Simulation summary

DFT (r2SCAN) run on orthorhombic TaW5Mo2 in No. 55 finished: main component Vzz of the EFG tensor at Ta = 5.74 ×10²¹ V/m², EFG asymmetry parameter η at the Ta site = 0.42, magnitude of CQ(Ta) = 440 MHz, Ta NQR frequency ν_NQR (highest line) = 92.5 MHz, main component Vzz of the EFG tensor at Mo = -0.68 ×10²¹ V/m², EFG asymmetry parameter η at the Mo site = 0.54
r²SCAN+rVV10 run on orthorhombic KNaPo in No. 62 finished: main component Vzz of the EFG tensor at K = 0.80 ×10²¹ V/m², EFG asymmetry parameter η at the K site = 0.02, magnitude of CQ(K) = 1.16 MHz, K NQR frequency ν_NQR (highest line) = 0.580 MHz, main component Vzz of the EFG tensor at Na = 0.163 ×10²¹ V/m², EFG asymmetry parameter η at the Na site = 0.08
DFT (r2SCAN) run on trigonal Rb3KCu2F9 in No. 164 finished: main component Vzz of the EFG tensor at K = -2.55 ×10²¹ V/m², EFG asymmetry parameter η at the K site = 0.24, magnitude of CQ(K) = 3.72 MHz, K NQR frequency ν_NQR (highest line) = 1.88 MHz, main component Vzz of the EFG tensor at Cu = -13.5 ×10²¹ V/m², EFG asymmetry parameter η at the Cu site = 0.04
DFT (r2SCAN) run on hexagonal Y3AgAl3Si2 in No. 189 finished: main component Vzz of the EFG tensor at Y = 2.24 ×10²¹ V/m², EFG asymmetry parameter η at the Y site = 0.46, main component Vzz of the EFG tensor at Ag = -3.74 ×10²¹ V/m², EFG asymmetry parameter η at the Ag site = 0.00, main component Vzz of the EFG tensor at Al = -0.75 ×10²¹ V/m², EFG asymmetry parameter η at the Al site = 0.76
r²SCAN+U run on monoclinic PbCuNiF6 in No. 15 finished: main component Vzz of the EFG tensor at Ni = -1.42 ×10²¹ V/m², EFG asymmetry parameter η at the Ni site = 0.21, magnitude of CQ(Ni) = 5.58 MHz, Ni NQR frequency ν_NQR (highest line) = 2.81 MHz
DFT (r2SCAN) run on trigonal Mg2HgF6 in No. 162 finished: main component Vzz of the EFG tensor at Mg = 0.54 ×10²¹ V/m², EFG asymmetry parameter η at the Mg site = 0.00, magnitude of CQ(Mg) = 2.61 MHz, Mg NQR frequency ν_NQR (highest line) = 0.783 MHz, main component Vzz of the EFG tensor at F = 5.94 ×10²¹ V/m², EFG asymmetry parameter η at the F site = 0.89
DFT (r2SCAN) run on cubic Na2LiMnH6 in No. 225 finished: main component Vzz of the EFG tensor at Na = -0.29 ×10²¹ V/m², EFG asymmetry parameter η at the Na site = 0.00, magnitude of CQ(Na) = 0.733 MHz, Na NQR frequency ν_NQR (highest line) = 0.366 MHz, main component Vzz of the EFG tensor at Li = 0.005 ×10²¹ V/m², EFG asymmetry parameter η at the Li site = 0.00
DFT (r2SCAN) run on monoclinic YAm5N6 in No. 12 finished: main component Vzz of the EFG tensor at Y = -0.18 ×10²¹ V/m², EFG asymmetry parameter η at the Y site = 0.47
DFT (r2SCAN) run on tetragonal Y3IrS2 in No. 139 finished: main component Vzz of the EFG tensor at S = -1.19 ×10²¹ V/m², EFG asymmetry parameter η at the S site = 0.00, magnitude of CQ(S) = 2.00 MHz, S NQR frequency ν_NQR (highest line) = 0.998 MHz
DFT (r2SCAN) run on rhombohedral CaIr6Al12 in No. 166 finished: main component Vzz of the EFG tensor at Ca = -0.68 ×10²¹ V/m², EFG asymmetry parameter η at the Ca site = 0.00, magnitude of CQ(Ca) = 0.669 MHz, Ca NQR frequency ν_NQR (highest line) = 0.143 MHz
DFT (r2SCAN) run on TlPbAs3S6 in Fdd2 finished: main component Vzz of the EFG tensor at Tl = -6.38 ×10²¹ V/m², EFG asymmetry parameter η at the Tl site = 0.82, main component Vzz of the EFG tensor at Pb = -7.77 ×10²¹ V/m², EFG asymmetry parameter η at the Pb site = 0.53
r²SCAN+rVV10 run on cubic Au3VTe4 in No. 215 finished: main component Vzz of the EFG tensor at V = 0.00 ×10²¹ V/m², main component Vzz of the EFG tensor at Te = -11.0 ×10²¹ V/m², EFG asymmetry parameter η at the Te site = 0.00
DFT (r2SCAN) run on cubic YB6 in No. 221 finished: main component Vzz of the EFG tensor at Y = 0.00 ×10²¹ V/m², main component Vzz of the EFG tensor at B = -1.19 ×10²¹ V/m², EFG asymmetry parameter η at the B site = 0.00, magnitude of CQ(B) = 1.17 MHz, B NQR frequency ν_NQR (highest line) = 0.585 MHz
r²SCAN+rVV10 run on Rb3HBrCl in P21/m finished: main component Vzz of the EFG tensor at H = -0.029 ×10²¹ V/m², EFG asymmetry parameter η at the H site = 0.96, magnitude of CQ(H) = 0.0020 MHz, H NQR frequency ν_NQR (highest line) = 0.002 MHz, main component Vzz of the EFG tensor at Br = 0.37 ×10²¹ V/m², EFG asymmetry parameter η at the Br site = 0.41
DFT (r2SCAN) run on orthorhombic Y3Pt3Al in No. 63 finished: main component Vzz of the EFG tensor at Al = 3.55 ×10²¹ V/m², EFG asymmetry parameter η at the Al site = 0.46, magnitude of CQ(Al) = 12.6 MHz, Al NQR frequency ν_NQR (highest line) = 3.63 MHz
DFT (r2SCAN) run on orthorhombic NbCrSi in No. 62 finished: main component Vzz of the EFG tensor at Nb = 3.48 ×10²¹ V/m², EFG asymmetry parameter η at the Nb site = 0.33, magnitude of CQ(Nb) = 26.9 MHz, Nb NQR frequency ν_NQR (highest line) = 4.45 MHz, main component Vzz of the EFG tensor at Cr = 2.19 ×10²¹ V/m², EFG asymmetry parameter η at the Cr site = 0.48
DFT (r2SCAN) run on hexagonal Hf4GaAlC2 in No. 187 finished: main component Vzz of the EFG tensor at Ga = -17.0 ×10²¹ V/m², EFG asymmetry parameter η at the Ga site = 0.00, magnitude of CQ(Ga) = 70.5 MHz, Ga NQR frequency ν_NQR (highest line) = 35.2 MHz, main component Vzz of the EFG tensor at Al = -5.16 ×10²¹ V/m², EFG asymmetry parameter η at the Al site = 0.00
r²SCAN+rVV10 run on orthorhombic Rb2CdCl3F in No. 71 finished: main component Vzz of the EFG tensor at Rb = 0.76 ×10²¹ V/m², EFG asymmetry parameter η at the Rb site = 0.85, magnitude of CQ(Rb) = 2.47 MHz, Rb NQR frequency ν_NQR (highest line) = 1.37 MHz, main component Vzz of the EFG tensor at Cd = -4.54 ×10²¹ V/m², EFG asymmetry parameter η at the Cd site = 0.53
r²SCAN+rVV10 run on monoclinic Cs2CeSc2S6 in No. 12 finished: main component Vzz of the EFG tensor at Sc = 0.58 ×10²¹ V/m², EFG asymmetry parameter η at the Sc site = 0.04, magnitude of CQ(Sc) = 3.10 MHz, Sc NQR frequency ν_NQR (highest line) = 0.664 MHz
DFT (r2SCAN) run on tetragonal YFe8Al4 in No. 139 finished: main component Vzz of the EFG tensor at Y = -1.66 ×10²¹ V/m², EFG asymmetry parameter η at the Y site = 0.00, main component Vzz of the EFG tensor at Al = -1.46 ×10²¹ V/m², EFG asymmetry parameter η at the Al site = 0.83, magnitude of CQ(Al) = 5.19 MHz, Al NQR frequency ν_NQR (highest line) = 1.41 MHz
DFT (r2SCAN) run on monoclinic AgZn4Ga5 in No. 12 finished: main component Vzz of the EFG tensor at Ag = -0.90 ×10²¹ V/m², EFG asymmetry parameter η at the Ag site = 0.06
DFT (r2SCAN) run on tetragonal SrPd2Zn2 in No. 139 finished: main component Vzz of the EFG tensor at Sr = 1.35 ×10²¹ V/m², EFG asymmetry parameter η at the Sr site = 0.00, magnitude of CQ(Sr) = 9.97 MHz, Sr NQR frequency ν_NQR (highest line) = 1.66 MHz
DFT (r2SCAN) run on hexagonal Ba2Ag6Ga3 in No. 189 finished: main component Vzz of the EFG tensor at Ba = -3.65 ×10²¹ V/m², EFG asymmetry parameter η at the Ba site = 0.00, magnitude of CQ(Ba) = 20.8 MHz, Ba NQR frequency ν_NQR (highest line) = 10.4 MHz, main component Vzz of the EFG tensor at Ga = -0.99 ×10²¹ V/m², EFG asymmetry parameter η at the Ga site = 0.74
DFT (r2SCAN) run on ZrZn2Si in P4/mmm finished: main component Vzz of the EFG tensor at Zr = -1.16 ×10²¹ V/m², EFG asymmetry parameter η at the Zr site = 0.00, magnitude of CQ(Zr) = 4.93 MHz, Zr NQR frequency ν_NQR (highest line) = 1.48 MHz, main component Vzz of the EFG tensor at Zn = 4.57 ×10²¹ V/m², EFG asymmetry parameter η at the Zn site = 0.97
DFT (r2SCAN) run on BaSr3Mg8 in R3m finished: main component Vzz of the EFG tensor at Ba = -0.78 ×10²¹ V/m², EFG asymmetry parameter η at the Ba site = 0.00, magnitude of CQ(Ba) = 4.43 MHz, Ba NQR frequency ν_NQR (highest line) = 2.21 MHz
DFT (r2SCAN) run on monoclinic La6Ag3N in No. 14 finished: main component Vzz of the EFG tensor at N = 0.22 ×10²¹ V/m², EFG asymmetry parameter η at the N site = 0.91, magnitude of CQ(N) = 0.111 MHz, N NQR frequency ν_NQR (highest line) = 0.108 MHz
DFT (r2SCAN) run on perovskite SrTaO2N in No. 140 finished: main component Vzz of the EFG tensor at Sr = 0.161 ×10²¹ V/m², EFG asymmetry parameter η at the Sr site = 0.00, magnitude of CQ(Sr) = 1.18 MHz, Sr NQR frequency ν_NQR (highest line) = 0.197 MHz, main component Vzz of the EFG tensor at Ta = -38.3 ×10²¹ V/m², EFG asymmetry parameter η at the Ta site = 0.00
DFT (r2SCAN) run on cubic Sr4YTi3O12 in No. 229 finished: main component Vzz of the EFG tensor at Sr = 2.01 ×10²¹ V/m², EFG asymmetry parameter η at the Sr site = 0.00, magnitude of CQ(Sr) = 14.8 MHz, Sr NQR frequency ν_NQR (highest line) = 2.47 MHz, main component Vzz of the EFG tensor at Y = 0.00 ×10²¹ V/m², main component Vzz of the EFG tensor at Ti = -9.21 ×10²¹ V/m²
DFT (r2SCAN) run on tetragonal MgRhZn2 in No. 139 finished: main component Vzz of the EFG tensor at Mg = 1.83 ×10²¹ V/m², EFG asymmetry parameter η at the Mg site = 0.00, magnitude of CQ(Mg) = 8.83 MHz, Mg NQR frequency ν_NQR (highest line) = 2.65 MHz, main component Vzz of the EFG tensor at Rh = -6.94 ×10²¹ V/m², EFG asymmetry parameter η at the Rh site = 0.00
r²SCAN+rVV10 run on orthorhombic LiI·H2O in No. 51 finished: main component Vzz of the EFG tensor at I = -7.06 ×10²¹ V/m², EFG asymmetry parameter η at the I site = 0.17, magnitude of CQ(I) = 118 MHz, I NQR frequency ν_NQR (highest line) = 35.1 MHz
DFT (r2SCAN) run on orthorhombic NdCo2In in No. 51 finished: main component Vzz of the EFG tensor at In = 3.04 ×10²¹ V/m², EFG asymmetry parameter η at the In site = 0.40, magnitude of CQ(In) = 56.8 MHz, In NQR frequency ν_NQR (highest line) = 9.35 MHz
r²SCAN+U run on monoclinic Sr3Hf2VO9 in No. 12 finished: main component Vzz of the EFG tensor at Hf = 8.09 ×10²¹ V/m², EFG asymmetry parameter η at the Hf site = 0.22, magnitude of CQ(Hf) = 660 MHz, Hf NQR frequency ν_NQR (highest line) = 141 MHz, main component Vzz of the EFG tensor at V = 3.53 ×10²¹ V/m², EFG asymmetry parameter η at the V site = 0.00